* Pt3Co3MoTi (P-4m2, no. 115): PBEsol+DMFT electronic specific-heat coefficient γ 58.496 mJ/(mol K²)
* Ti2AuH2 (I4/mmm): PBEsol+DMFT electronic specific-heat coefficient γ 15.045 mJ/(mol K²)
* anti-CdI2-type dititanium oxide (Ti2O), uniaxially strained by +0.5% along [0001]: PBEsol+DMFT electronic specific-heat coefficient γ 2.985 mJ/(mol K²)
* Co2B (dicobalt boride) (I4/mcm, no. 140), +1% strain along [110], no Poisson relaxation: PBEsol+DMFT electronic specific-heat coefficient γ 32.46 mJ/(mol K²) [experimental value: unstrained Co2B (I4/mcm): Sommerfeld coefficient 13.401 mJ/(mol K²)]
* AgIrTi4 (P4/mmm, no. 123): PBEsol+DMFT electronic specific-heat coefficient γ 8.820 mJ/(mol K²)
* Rh2B3 (P63/mmc): PBEsol+DMFT electronic specific-heat coefficient γ 4.985 mJ/(mol K²)
* Rh6CuNiAl4 (I4/mmm), +1.2% biaxial strain in the (001) plane: PBEsol+DMFT electronic specific-heat coefficient γ 31.39 mJ/(mol K²)
* Sn3Ni2 (P-3m1): PBEsol+DMFT electronic specific-heat coefficient γ 6.610 mJ/(mol K²)
* PdNiY2As2 (Pmc2_1, no. 26): PBEsol+DMFT electronic specific-heat coefficient γ 4.092 mJ/(mol K²)
* Ni4BC (P4/mmm): PBEsol+DMFT electronic specific-heat coefficient γ 4.182 mJ/(mol K²)
* Y2FeC2 (C2/m), +3% biaxial strain in the (001) plane: PBEsol+DMFT electronic specific-heat coefficient γ 22.905 mJ/(mol K²)
* HfScMn4Al8 (P4/mmm): PBEsol+DMFT electronic specific-heat coefficient γ 105.92 mJ/(mol K²)